Simulation summary

SOGGA run on tetragonal Ca₃LaPd₄ (P4/mmm, tetragonal) finished: volume of the unit cell (Z = 1) = 171.9 Å³
GGA-PBE run on orthorhombic BaCaHf₂O₆ (Pmm2, orthorhombic) finished: volume of the unit cell (10 atoms) = 144.1 Å³, volume per atom = 14.41 Å³
HSE run on trigonal Au₃Ag₆Sn₂Bi (P3m1, trigonal) finished: volume of the unit cell = 239.5 Å³, number of atoms in the cell = 12
GGA-PBEsol run on tetragonal lithium indate finished: volume of the unit cell = 174.5 Å³, number of atoms in the cell = 16
MACE-MPA-0 (machine-learned potential) run on triclinic WNb₂ (P1̄, triclinic) finished: volume of the unit cell = 104.5 Å³, number of atoms in the cell = 6
DFT-LDA run on m-lithium zirconium oxide finished: volume of the unit cell = 230.9 Å³, number of formula units Z = 4, volume per atom = 9.620 Å³
PET-OMAD-S (machine-learned potential) run on HfIr3 (Pm-3m) finished: volume of the unit cell = 60.31 Å³, number of formula units Z = 1, volume per atom = 15.08 Å³
r2SCAN+rVV10 run on monoclinic Na₃WCl₆ (P2₁/c, monoclinic) finished: volume of the unit cell = 448.2 Å³, number of formula units Z = 2
GGA-PBE run on SrRuO3 (Imma) finished: volume of the unit cell = 248.2 Å³, number of formula units Z = 4, volume per atom = 12.41 Å³
r²SCAN run on rhombohedral Ba₂PI (R3̄m, rhombohedral) finished: volume of the unit cell (hexagonal axes, 12 atoms) = 489.7 Å³
WC run on In2AlAs3 (P3m1) finished: volume of the unit cell = 157.8 Å³, number of formula units Z = 1
PBE+D3(BJ) run on orthorhombic Cs₂TeBr₃Cl₃ (Fmm2, orthorhombic) finished: volume of the unit cell = 1245 Å³, number of atoms in the cell = 36, volume per atom = 34.60 Å³
MACE-MPA-0 (machine-learned potential) run on NaTl (Pm-3m) finished: volume of the unit cell (2 atoms) = 58.72 Å³
HSE run on monoclinic Hf₂In (P2₁/m, monoclinic) finished: volume of the unit cell (6 atoms) = 131.7 Å³, volume per atom = 21.95 Å³
r²SCAN run on triclinic CrZr₇O₁₆ (P1, triclinic) finished: volume of the unit cell (24 atoms) = 278.2 Å³
SevenNet-0 (machine-learned potential) run on tetragonal sodium metagallate (I4̄2d, tetragonal) finished: volume of the unit cell (Z = 4) = 216.7 Å³
r2SCAN+rVV10 run on rhombohedral MoNS (R3̄m, rhombohedral) finished: volume of the unit cell (hexagonal axes) = 242.6 Å³, number of atoms in the cell = 18
r²SCAN run on Ca3N2 (P-3m1) finished: volume of the unit cell = 85.65 Å³, number of formula units Z = 1
GGA-PBEsol run on cubic CdNi₃O₄ (Pm3̄m, cubic) finished: volume of the unit cell = 81.26 Å³, number of formula units Z = 1, volume per atom = 10.16 Å³
r²SCAN run on SrNdGaO4 (I4mm) finished: volume of the unit cell = 181.9 Å³, number of atoms in the cell = 14
GGA-PBEsol run on monoclinic Ag₂ZnGeSe₂S₂ (C2, monoclinic) finished: volume of the unit cell (16 atoms) = 358.3 Å³
r²SCAN run on monoclinic Na₁₁Pd₂Au₇ (C2/m, monoclinic) finished: volume of the unit cell (Z = 2) = 842.0 Å³
SevenNet-0+D3(BJ) (machine-learned potential) run on orthorhombic boron monosulfide (Fmm2, orthorhombic) finished: volume of the unit cell (Z = 8) = 223.7 Å³
HSE run on tetragonal RbTlAu₂S₄ (P4/mnc, tetragonal) finished: volume of the unit cell = 424.6 Å³, number of atoms in the cell = 16
r²SCAN run on orthorhombic In₂GaBSb₂P₂ (Pmm2, orthorhombic) finished: volume of the unit cell = 194.9 Å³, number of atoms in the cell = 8
PET-OMat-S (machine-learned potential) run on MgCr2S4 (Fd-3m) finished: volume of the unit cell = 1062 Å³, number of formula units Z = 8
GGA-PBEsol run on BaMn2P2 (I4/mmm) finished: volume of the unit cell (Z = 2) = 177.5 Å³
r2SCAN+U run on orthorhombic KNiScF₆ (Imma, orthorhombic) finished: volume of the unit cell (Z = 4) = 585.0 Å³
Stillinger-Weber (force field) run on rhombohedral HgZnSeTe (R3m, rhombohedral) finished: volume of the unit cell (hexagonal axes, 12 atoms) = 338.7 Å³
HSE run on hexagonal silicon(IV) oxide (P6₃22, hexagonal) finished: volume of the unit cell (12 atoms) = 192.1 Å³
GGA-PBEsol run on rhombohedral Au₆CuSn₁₂ (R3̄, rhombohedral) finished: volume of the unit cell (hexagonal axes, Z = 3) = 1432 Å³
HSE run on NbPd (P4/mmm) finished: volume of the unit cell = 31.81 Å³, number of atoms in the cell = 2